DFT results

crystal & symmetry & theory & remark & result \\
\hline
GaMgPd & Pnma, no. 62 & DFT-r2SCAN & - & unit cell volume (12 atoms) 197.4 Å³ \\
MgBePN3 & Cc & DFT-r2SCAN & - & unit cell volume 220.1 Å³; number of formula units Z 4 \\
AlB2-type B$_2$Nb & P6/mmm, no. 191 & DFT-r2SCAN & - & unit cell volume 27.70 Å³; number of formula units Z 1; volume per atom 9.232 Å³ \\
Rb2NaLiCu2As2 & Pm & DFT-HSE06 & - & unit cell volume 218.9 Å³; number of formula units Z 1 \\
BPt$_6$Sc$_2$ & Fm$\bar{3}$m, no. 225 & PET-MAD-S 1.6 (machine-learned potential) & - & unit cell volume 548.6 Å³; number of formula units Z 4; volume per atom 15.24 Å³ \\
Cl$_2$SZn & P1, no. 1 & DFT-r2SCAN & - & unit cell volume 948.5 Å³; number of atoms in the cell 32 \\
Ge3In2S6 & R3m & DFT (LDA) & doubtful: it relaxed to a cell whose proportions differ from the given one's by over 8% & unit cell volume (hexagonal axes) 661.3 Å³; number of atoms in the cell 33; volume per atom 20.04 Å³ \\
Ge$_2$Hf$_3$ & P4/mbm, no. 127 & DFT-r2SCAN & - & unit cell volume (10 atoms) 187.4 Å³; volume per atom 18.74 Å³ \\
ScInN2 & I41/amd & PET-MAD-S 1.6+D3(BJ) (machine-learned potential) & - & unit cell volume 188.9 Å³; number of formula units Z 4 \\
MgMn2NbO6 & P1 & DFT-HSE06 & - & unit cell volume (10 atoms) 109.7 Å³ \\
C$_3$Ce$_2$Mo$_2$ & C2/m, no. 12 & DFT-r2SCAN & - & unit cell volume (14 atoms) 212.5 Å³ \\
Mn$_2$Pd$_5$Sb & I4/mmm, no. 139 & DFT-PBEsol & not the ground state & unit cell volume 241.0 Å³; number of formula units Z 2 \\
Hf$_2$InN & P6$_3$/mmc, no. 194 & DFT-r2SCAN & - & unit cell volume (Z = 2) 133.9 Å³; volume per atom 16.74 Å³ \\
WSe3 & Pm-3m & DFT-PBEsol & - & unit cell volume 116.6 Å³; number of formula units Z 1; volume per atom 29.15 Å³ \\
cubic BaSi$_2$ & - & DFT-HSE06 & - & unit cell volume (Z = 4) 302.2 Å³ \\
AlBCu$_2$S$_4$ & Pc, no. 7 & r2SCAN+rVV10 & - & unit cell volume (Z = 2) 256.3 Å³ \\
rhodochrosite (MnCO3) & R-3c & r2SCAN+U & - & unit cell volume (hexagonal axes, 30 atoms) 310.2 Å³ \\
CuLaNi$_4$ & F$\bar{4}$3m, no. 216 & SevenNet-0 (machine-learned potential) & - & unit cell volume 339.7 Å³; number of formula units Z 4 \\
Bi7Se9Br3 & P3 & r2SCAN+rVV10 & - & unit cell volume 587.1 Å³; number of atoms in the cell 19 \\
Ni$_2$Sc$_3$Zn & P4/mmm, no. 123 & MS-PBEl & - & unit cell volume 101.4 Å³; number of atoms in the cell 6; volume per atom 16.90 Å³ \\
CdMnO$_3$ & R$\bar{3}$c, no. 167 & r2SCAN+U & - & unit cell volume (hexagonal axes) 308.4 Å³; number of formula units Z 6 \\
rock-salt LaO & Fm$\bar{3}$m, no. 225 & r2SCAN+rVV10 & - & unit cell volume 135.0 Å³; number of formula units Z 4 \\
wurtzite ZnSe & P63mc & DFT-r2SCAN & - & unit cell volume (4 atoms) 91.11 Å³ \\
Hf2ZrScNb4 & Cm & DFT-r2SCAN & - & unit cell volume 978.5 Å³; number of formula units Z 6 \\